Simulation summary

SrCu4F12 (Im-3) | r²SCAN | unit cell volume: 446.4 Å³ | number of formula units Z: 2